Calculated properties

francium rubidium iodide (FrRbI₂) in R3̄m
functional: r2SCAN+rVV10
average volume per atom: 53.9 Å³/atom